At the r2SCAN level, Co2Al3 (space group P-3m1, no. 164) shows a majority-minus-minority spin polarisation of the current of 31 %, a lowest Drude plasma frequency in any crystal direction of 4.36 eV, a maximum directional plasma frequency ωp,max of 4.95 eV, a ρ × λ of 10.2 10⁻¹⁶ Ω m², a resistivity–mean free path product along the most favorable axis of 9.4 10⁻¹⁶ Ω m² and a ρλ along the worst axis of 12.1 10⁻¹⁶ Ω m².